strontium dioxide [P4_2/mnm, no. 136]
functional: HSE06
structural energy difference relative to the C2/c form: 82.04 meV atom⁻¹